HSE06 run on YNaSe₂ in R3̄m finished: electronic contribution to the dielectric constant = 5.29, refractive index = 2.30, linear birefringence = 0.256, below-gap reflectance = 0.155, electronic polarizability αe = 14.1 Å³ per formula unit
r2SCAN run on GaPt₂Sb in P6̄m2 finished: bulk modulus = 152 GPa
PET-MAD-S 1.6 (machine-learned potential) run on Cd₅S₂Se₂Te in R3m (remark: without LO-TO splitting) finished: maximum zone-center phonon frequency (no LO-TO splitting) = 284 cm^-1
r2SCAN run on TaScN in P4/nmm finished: bulk modulus = 190 GPa
HSE06 run on PbCo₄U in F4̄3m finished: calculated bandgap = 0.00 eV
PET-MAD-S 1.6 (machine-learned potential) run on AlIn₂ScN₄ in R3̄m finished: lowest optical-branch frequency at the BZ center (negative for an imaginary mode) = 98.24 cm^-1
r2SCAN run on IrRh₂Ba₃O₉ in R3̄m finished: density ρ = 7.59 g/cm³
r2SCAN run on CmAsO₄ in I4₁/a finished: VB1–VB2 splitting in the spin channel of the VBM = 0.05 eV
r2SCAN+rVV10 with HSE06 band edges run on tetragonal Si₃Ge(210) [diamond structure (310)] covered by tetragonal ZnCN₂(100) finished: Ev(film) - Ev(substrate) = -2.23 eV, Ec(film) - Ec(substrate) = 1.87 eV
BLYP run on (110) Sn₃CdSe₄ surface in P4/mmm, 5.9 Å film finished: surface ionisation energy = 4.00 eV
r2SCAN+rVV10 run on C₁₀H₈N₂O₄ in C2/c finished: hole effective mass at 5° from [101̄] = 3.7 m0, hole effective mass at 21° from [101] = 13 m0, hole effective mass along the b axis = 23 m0
r2SCAN run on TiZn₃ deposited on AlN(0001̄) finished: interfacial energy = 1.74 J/m2
r2SCAN run on Au₄Ag₅Pd in P4/mmm finished: unscreened Drude plasma energy = 7.75 eV, smallest principal value of unscreened ħω_p = 7.07 eV, plasmonic figure of merit −ε′/ε″ at 633 nm = 2.2, absorptance averaged over the solar spectrum in the opaque limit = 21 %, visible light transmission (VLT) through a 10 nm film = 48 %, width of the photon-energy range with hyperbolic dispersion = 0.00 eV
HSE06 run on tetragonal HfSrO₃ in I4/mcm, at 3 GPa finished: conduction-band effective mass = 0.58 m0
r2SCAN+U+rVV10 run on FeNaK₂Cl₆ in Fm3̄m finished: formation energy per atom = -1.75 eV/atom
r2SCAN+rVV10 with HSE06 band edges run on cubic BAs(110) covered by α-Cr₂O₃(0001) finished: Ev(film) - Ev(substrate) = -1.74 eV, Ec(film) - Ec(substrate) = 1.05 eV
r2SCAN run on Ti2Pt2AlSb in I-42d (remark: signs depend on the cell's orientation) finished: ionic contribution to the electro-optic coefficient r63 = 0.53 pm/V, ionic contribution to the electro-optic coefficient r41 = 0.49 pm/V
r2SCAN run on RbOs2O6 in Fd-3m finished: bulk-to-shear modulus ratio = 1.61, longitudinal acoustic velocity = 5.88 km/s, S-wave velocity VS = 3.43 km/s, Debye sound velocity vD = 3.81 km/s, θ_Debye = 466 K, minimum lattice thermal conductivity κ_min = 1.2 W/(m K) [observed: Debye temperature = 186 K (β-pyrochlore)]
r2SCAN run on SrAgS₂O₈ in P1̄, at 300 K finished: lattice thermal conductivity along the a axis within a single 100 nm grain = 1.7 W/(m K), single-grain lattice thermal conductivity κl (b axis, 100 nm grain) = 1.2 W/(m K), grain-interior phonon thermal conductivity parallel to c at 100 nm grain size = 1.2 W/(m K)
r2SCAN run on MgThAsN in P3m1 finished: bulk modulus = 100 GPa
LAK run on MgO₂ in Pa3̄, -3% biaxial strain in the (001) plane finished: strain energy per atom = 19.09 meV per atom, average of the two in-plane principal stresses (tension taken as positive) = -10.67 GPa
r2SCAN+rVV10 run on cubic FeNi₃(110) on top of monoclinic ZnWO₄(110) (remark: this method failed a lab check: work of separation) finished: separation work = 1.64 J/m2
r2SCAN run on RbZnSO₄Cl in P2₁/c finished: calculated bandgap = 5.44 eV
r2SCAN+rVV10 run on C6H14ClNO6 in P21 finished: stiffness coefficient c11 = 20.0 GPa, stiffness coefficient c12 = 12.2 GPa, stiffness coefficient c13 = 8.8 GPa, stiffness coefficient c22 = 29.0 GPa, stiffness coefficient c23 = 7.6 GPa, stiffness coefficient c33 = 25.4 GPa
r2SCAN+rVV10 run on SnZrNa₂Se₄ in P2/m finished: reflectance at a wavelength of 450 nm = 29 %, reflectance at a wavelength of 550 nm = 28 %, reflectance at a wavelength of 633 nm = 39 %, reflectance at a wavelength of 650 nm = 40 %
HSE06 run on RhCs₃H₆ in Fm3̄m finished: calculated bandgap = 4.29 eV
LDA run on Zr2TiGe2 in P4/mbm finished: DOS near EF (about ±0.4 eV) = 0.864 states/eV per atom
r2SCAN run on Mg3NbIr4 in P4/mmm finished: bulk modulus = 188 GPa
PBEsol run on In₄Mn₂Sc in I4/mmm finished: single-crystal elastic constant C13 = 28.25 GPa, single-crystal elastic constant C33 = 146.3 GPa, single-crystal elastic constant C44 = 27.92 GPa, maximum local spin moment = 3.099 Bohr magnetons, Poisson's ratio from the Hill-averaged bulk and shear moduli = 0.279, polycrystalline P-wave velocity = 3.999 km/s
r2SCAN+rVV10 run on InSn2Se4 in I-42d finished: bulk modulus = 37 GPa
r2SCAN run on In6GaAlN8 in Pm, neutral N vacancy (site 6 of 8), 32-atom cell finished: average displacement of first-nearest-neighbor atoms away from the defect site = -0.071 angstrom, maximum atomic displacement in the host lattice = 0.097 angstrom
r2SCAN + spin-orbit coupling run on Zn₂MgSeO₆ in C2/c finished: r²SCAN bandgap including SOC = 2.23 eV